When Cr2AlGaS6 [Cm] is calculated with optB88-vdW+U (remark: doubtful: it includes the strain energy of another functional's geometry), the energy of mixing from CrAlS3 and CrGaS3 in the Cmc21 structure is -0.003 meV/atom.